| Crystal | Symmetry | Case | Functional | Result | expt. |
|---|---|---|---|---|---|
| orthorhombic Ba2Nb2O7 | Cmc21, No. 36 | temperature: 300 K | r2SCAN | κ_lat (a axis) 4.1 W m⁻¹ K⁻¹; b-direction phonon thermal conductivity k_ph 1.4 W m⁻¹ K⁻¹; lattice thermal conductivity along the c axis 1.9 W m⁻¹ K⁻¹ | - |
| orthorhombic PbO (lead monoxide) | Pnma, No. 62 | temperature: 300 K | r2SCAN+rVV10 | κ_lat (a axis) 0.91 W m⁻¹ K⁻¹; b-direction phonon thermal conductivity k_ph 6.0 W m⁻¹ K⁻¹; lattice thermal conductivity along the c axis 4.2 W m⁻¹ K⁻¹ | PbO (phase not stated): thermal conductivity = 2.77 W/(m K) (ceramic, 311 K, not fully dense, bulk density 7.98 g/cm3, high vacuum apparatus), thermal conductivity = 2.9 W/(m K) (polycrystal, 311 K) |
| rhombohedral YBiTe3 | R3m, No. 160 | temperature: 300 K | r2SCAN+rVV10 | lattice thermal conductivity 2.2 W m⁻¹ K⁻¹; monoisotopic lattice thermal conductivity 2.2 W m⁻¹ K⁻¹; lattice thermal conductivity including grain-boundary scattering (100 nm grains) 1.5 W m⁻¹ K⁻¹; lattice contribution to the thermal diffusivity 1.9 mm²/s; ρc_v 1.17 MJ/(m³ K); heat-capacity-weighted anharmonic linewidth (% of frequency) 1.5 | - |
| BaY2Te4 | Pnma | at 300 K | r2SCAN+rVV10 | κ_lat (a axis) 1.2 W m⁻¹ K⁻¹; b-direction phonon thermal conductivity k_ph 2.8 W m⁻¹ K⁻¹; lattice thermal conductivity along the c axis 1.4 W m⁻¹ K⁻¹ | - |